AuIn6Bi2 (P2/m, #10) was studied in r2SCAN+rVV10, where its average QTAIM charge of Au equals -1.02 e, its average QTAIM charge of In equals 0.28 e and its average QTAIM charge of Bi equals -0.33 e.